First-principles data

Zr9Mo4B (P63/mmc), (0001) surface, ending in 3 Zr over Zr3Mo3B | r2SCAN meta-GGA | WF: 3.20 eV
D019 MoIr3 (10-10) | r2SCAN meta-GGA | WF: 5.19 eV
Sc2NiAg (110) (P4/mmm), film thickness 4.5 Å | r²SCAN+rVV10 | WF: 3.38 eV
V3B2 (P4/mbm), (101) surface, 6.6 Å film | HSE06 hybrid DFT | WF: 3.84 eV
ordered Ba0.5Sr0.5Ge (010) (Pmc21), film thickness 6.3 Å | v2-sregTM | WF: 2.27 eV
PdZrAs2, (100) film, about 8 Å thick (on the ordered crystal's own axes), with Pt for the outermost Pd | WC | WF: 4.53 eV
CaAgP (11-20) (P-62m), half a layer of Ag termination above 2 Ca | r2SCAN meta-GGA | WF: 2.60 eV
FeCo6Al5 (021) (Cmmm), half a layer of Al termination above Co, Al, Co, Al, Co and Fe | r2SCAN meta-GGA | WF: 4.35 eV
AgCu4Al2 (100) (I4/mmm), film thickness 6.0 Å | vdW-DF2 (remark: doubtful: the cells may differ in a second way, such as a distortion that only some of them made, so their differences needn't come from the stated change) | WF: 4.04 eV
MgCoNi (211) (Imma) | r2SCAN meta-GGA | WF: 4.06 eV
BaCuAs2 (Cmcm), (131) surface | r²SCAN+rVV10 | WF: 3.57 eV
nickel monoboride (101) (I41/amd), Ni termination above B and Ni | r2SCAN meta-GGA | WF: 4.87 eV
LaRu2GeP (I4mm), (100) surface, 8.3 Å film | HSE06 hybrid DFT | WF: 4.03 eV
Si3C2Ge (Pmn21), (100) surface, 4.7 Å film | DFT (PBEsol) | WF: 4.84 eV
Ta5NbC6 (001) (C2/m), half a layer of Ta2Nb termination above 3 C | r2SCAN meta-GGA | WF: 3.69 eV
ZrCuSi (112) (Pnma) | r2SCAN meta-GGA | WF: 4.19 eV